Simulation summary

wurtz-kesterite Cu2ZnSiS4 / r²SCAN / shear modulus 39 GPa / Young's modulus 101 GPa
Ba4 Rh1 Se1 [C2/m] / r²SCAN+rVV10 / shear modulus 6.1 GPa / Young's modulus 15.9 GPa / Poisson ratio 0.30 / density 4.42 g/cm³ / hydrostatic bulk modulus 11.5 GPa / universal anisotropy index 2.2
Nb2BS [P63/mmc] / r²SCAN / shear modulus 126 GPa / Young's modulus 309 GPa
Ga1 Mg1 Tm1 [P-62m] / r²SCAN+rVV10 / shear modulus 57.8 GPa / Young's modulus 136 GPa
Al3 V4 W2 [P-1] / r²SCAN / shear modulus 91.8 GPa / Young's modulus 237 GPa / Poisson ratio 0.29 / density 8.32 g/cm³ / hydrostatic bulk modulus 187 GPa / universal anisotropy index 1.2
Al1 Ga2 N3 [Imm2] / r²SCAN / shear modulus 119 GPa / Young's modulus 297 GPa / Poisson ratio 0.25 / density 5.22 g/cm³ / hydrostatic bulk modulus 201 GPa / universal anisotropy index 1.1
R1 phase of Au3Zn / r²SCAN / shear modulus 31.5 GPa / Young's modulus 88.0 GPa / Poisson ratio 0.40 / density 16.4 g/cm³ / hydrostatic bulk modulus 144 GPa / universal anisotropy index 0.49
TiPd2Zn [Fm-3m] / r²SCAN / shear modulus 34.7 GPa / Young's modulus 97.5 GPa / Poisson ratio 0.40 / density 9.20 g/cm³ / hydrostatic bulk modulus 169 GPa / universal anisotropy index 7.1
CaMg3SiN4 [I41/a] / r²SCAN / shear modulus 76.5 GPa / Young's modulus 192 GPa / Poisson ratio 0.25 / density 3.02 g/cm³ / hydrostatic bulk modulus 129 GPa / universal anisotropy index 0.11
Al4 Ca2 Cu1 Pt1 [Amm2] / r²SCAN / shear modulus 46.2 GPa / Young's modulus 112 GPa / Poisson ratio 0.21 / density 4.75 g/cm³ / hydrostatic bulk modulus 59.6 GPa / universal anisotropy index 0.63
NaCaAlF6·H2O [P21/c] / r²SCAN / shear modulus 35.0 GPa / Young's modulus 90.1 GPa / Poisson ratio 0.29 / density 3.02 g/cm³ / hydrostatic bulk modulus 70.3 GPa / universal anisotropy index 0.18 [observed: density 2.974 g/cm³ (thomsenolite, calculated from unit cell, X-ray)]
In4 Ni1 Ru1 Sr2 [Amm2] / r²SCAN / shear modulus 27.9 GPa / Young's modulus 71.0 GPa / Poisson ratio 0.27 / density 6.87 g/cm³ / hydrostatic bulk modulus 48.4 GPa / universal anisotropy index 1.0
double perovskite Sr2TmSbO6 / r²SCAN / shear modulus 83.8 GPa / Young's modulus 212 GPa / Poisson ratio 0.27 / density 6.78 g/cm³ / hydrostatic bulk modulus 152 GPa / universal anisotropy index 0.09 [observed: Sr2TmSbO6 (tetragonal): density 6.86 g/cm³]
Ba2 Hf3 S8 [C2/m] / r²SCAN+rVV10 / shear modulus 16.0 GPa / Young's modulus 43.7 GPa / Poisson ratio 0.37 / density 5.07 g/cm³ / hydrostatic bulk modulus 54.2 GPa / universal anisotropy index 4.7
Ba3SiS5 [I4/mcm] / r²SCAN+rVV10 / shear modulus 27.3 GPa / Young's modulus 68.3 GPa / Poisson ratio 0.25 / density 4.17 g/cm³ / hydrostatic bulk modulus 45.6 GPa / universal anisotropy index 0.56 [observed: Ba3SiS5 (Pnma): density 4.04 g/cm³ (X-ray diffraction)]
Eu5 Li2 O8 [C2/m] / r²SCAN / shear modulus 53.9 GPa / Young's modulus 142 GPa / Poisson ratio 0.31 / density 7.59 g/cm³ / hydrostatic bulk modulus 124 GPa / universal anisotropy index 1.6
In3 Mg4 Ni2 [C2/m] / r²SCAN / shear modulus 32.4 GPa / Young's modulus 83.3 GPa / Poisson ratio 0.29 / density 5.41 g/cm³ / hydrostatic bulk modulus 62.6 GPa / universal anisotropy index 1.0
Cs2 P1 Se5 [P-1] / r²SCAN+rVV10 / shear modulus 7.0 GPa / Young's modulus 18.1 GPa / Poisson ratio 0.28 / density 4.15 g/cm³ / hydrostatic bulk modulus 13.8 GPa / universal anisotropy index 1.1
Al3 Au2 Pd1 Zr3 [P-62m] / r²SCAN / shear modulus 72.5 GPa / Young's modulus 187 GPa / Poisson ratio 0.29 / density 8.66 g/cm³ / hydrostatic bulk modulus 147 GPa / universal anisotropy index 0.31
Cs1 O8 V3 [P21/m] / r²SCAN+rVV10 / shear modulus 21 GPa / Young's modulus 53 GPa
Ag3 Ge3 P6 Sn2 [I-43m] / r²SCAN+rVV10 / shear modulus 38 GPa / Young's modulus 97 GPa
Na2(HPO3F)2·5H2O [C2/c] / r²SCAN+rVV10 / shear modulus 10.8 GPa / Young's modulus 28.2 GPa / Poisson ratio 0.30 / density 1.94 g/cm³ / hydrostatic bulk modulus 21.1 GPa / universal anisotropy index 0.96
Au1 Ba6 Pd1 [R-3] / r²SCAN / shear modulus 7.2 GPa / Young's modulus 18.3 GPa / Poisson ratio 0.27 / density 4.45 g/cm³ / hydrostatic bulk modulus 13.1 GPa / universal anisotropy index 0.35
Al1 B2 Mo1 O6 [R32] / r²SCAN+U / shear modulus 110 GPa / Young's modulus 281 GPa